Computed values

Crystal & Space group & System & Functional & Result \\
\hline
Ti2Ag & I4/mmm & -0.5% uniaxial strain along [001] & HSE06 & DOS near E_F (about ±0.2 eV) 0.373 states/eV per atom; ⟨v_F⟩ 5.332 10⁵ m/s; strain energy per atom 0.111 meV per atom; uniaxial normal stress (compression negative) -0.236 GPa \\
Ti2WMo2Mn6In & Immm & - & r²SCAN & formation energy ΔE_cp relative to the most competing phases 182 meV per atom; DOS(E_F) 0.74 per eV per atom \\